DFT results

When the Ru-Ni-Cu compound RuNiCu (Imm2) is calculated with rev-vdW-DF2, the unit cell volume is 73.28 Å³ and the number of atoms in the cell is 6.
We ran DFT (PBE) on ZrGeSi2N4O2 (P1) and found that its cell volume is 143.4 Å³, its number of formula units Z is 1 and its volume per atom is 14.34 Å³.